Compound	Space group	Theory	Gutzwiller mass enhancement m*/m	r.m.s. on-site magnetic moment per Cartesian component at the largest-moment site (Gutzwiller method) [μB]
Co2PdZn2	I4/mmm	r2SCAN+Gutzwiller	1.23	1.33